crystal; symmetry; system; method; remark; result
La2Au4GaSi3; P-4m2; -; DFT (r2SCAN); -; states at Fermi level with spin-orbit coupling 0.36 per eV per atom
antiperovskite Ni3InN; -; Va_N^{×} center, N-rich conditions; DFT (PBEsol); -; formation energy 0.32 eV
tetragonal Hg2SnSiP4; I-4, no. 82; -; DFT (r2SCAN); -; "strongest Raman line 302 cm-1; strongest Raman line percent of area 32; strongest Raman line efficiency 7000 ×10⁻⁹ per cm per sr; total Raman efficiency 22000 ×10⁻⁹ per cm per sr; mean electronic permittivity 13.20"
monoclinic MgCu2SiSSe3; Cm, no. 8; -; DD-r2SCANH; -; calculated band gap 2.47 eV
rhombohedral Ru3Sn2S2; R-3m, no. 166; -; DFT (r2SCAN); -; resistivity times mean free path along worst axis 115 ×10⁻¹⁶ Ω m²
monoclinic Ba3S4I2; C2/c, no. 15; -; r2SCAN+rVV10 shifted to the HSE06 gap; -; "refractive index at 589 nm (at 34° from c) 2.11; refractive index at 589 nm (at 46° from a) 2.23; refractive index at 589 nm (along b) 2.23"
tetragonal TlAlSe2; I4/mcm, no. 140; hole carriers; r2SCAN with spin–orbit coupling; The undoped crystal's own electrons and holes change the coefficient by 10 μV/K or more up to 10¹⁸ per cm³ at 600 K and up to 10¹⁹ at 900 K, and the second set's often at heavier doping and lower temperature too. Those values hang on the gap, and on giving electrons and holes the same relaxation time. r2SCAN usually makes a gap too narrow. HSE06 gives these bands a gap of 0.79 eV; "Seebeck coefficient at 300 K (doping 1e+18 per cm³) 516 μV/K; Seebeck coefficient at 300 K (doping 1e+19 per cm³) 320 μV/K; Seebeck coefficient at 300 K (doping 1e+20 per cm³) 134 μV/K; Seebeck coefficient at 300 K (doping 1e+21 per cm³) 26 μV/K"
triclinic BiSb3Nb4O16; P1, no. 1; -; DFT (PBEsol); doubtful: the cell isn't fully relaxed; "lowest optical phonon at the zone centre (negative if imaginary) 33.32 cm⁻¹; mean electronic relative permittivity 6.265; long-wavelength refractive index (mean over directions) 2.503"
(11-20) trigonal Ir2Co3Ag surface; P3m1, no. 156; 6.6-Å-thick slab; DFT (r2SCAN); -; surface energy 2.17 J/m2
monoclinic FeInGaF6; C2, no. 5; -; r2SCAN+U and HSE06; -; highest polar longitudinal frequency 524 cm-1
orthorhombic BaGa2Te2Se2; Cccm, no. 66; -; hybrid DFT (HSE06); -; calculated band gap 1.88 eV
Sb2S6O21; P-1; -; r2SCAN+rVV10; -; "gap slope with pressure 41.8 meV/GPa; calculated gap slope with log volume -1.05 eV; calculated least direct gap slope with log volume -0.40 eV; hydrostatic bulk modulus 25.1 GPa"